| Crystal | Space group | Case | Functional | S at carrier concentration 1e+18 cm⁻³ and T = 300 K [μV/K] | S at carrier concentration 1e+19 cm⁻³ and T = 300 K [μV/K] | S at carrier concentration 1e+20 cm⁻³ and T = 300 K [μV/K] | S at carrier concentration 1e+21 cm⁻³ and T = 300 K [μV/K] |
|---|---|---|---|---|---|---|---|
| AuSbO3 | C2/m | holes | HSE06 + SOC | 490 | 294 | 122 | 33 |